Calculated properties

When Sn2Ge2Se2TeS in Pm is calculated with rVV10, the conventional cell volume is 222.4 Å³, the number of formula units Z is 1 and the volume per atom is 27.80 Å³.

We ran MACE-MPA-0 (machine-learned potential) on W2CrMn in Fm-3m and found that its conventional cell volume (Z = 4) is 220.1 Å³.

When MnCoNi14 in Amm2 is calculated with GGA-PBEsol, the conventional cell volume (Z = 2) is 335.8 Å³ and the volume per atom is 10.49 Å³.

When cohenite (Fe3C) is calculated with MS2, the conventional cell volume is 149.0 Å³ and the number of atoms in the cell is 16.

We ran GGA-PBEsol on SnGe3Si6 in I-4m2 and found that its conventional cell volume is 440.7 Å³ and its number of atoms in the cell is 20.

When olivine-type LiCdPO4 is calculated with r2SCAN meta-GGA, the conventional cell volume (28 atoms) is 323.4 Å³.

When As2Se3 in C2/m is calculated with r2SCAN+D4, the conventional cell volume is 487.8 Å³ and the number of formula units Z is 4.

We ran optB88-vdW on Be2C in Fm-3m and found that its conventional cell volume is 80.76 Å³, its number of formula units Z is 4 and its volume per atom is 6.730 Å³.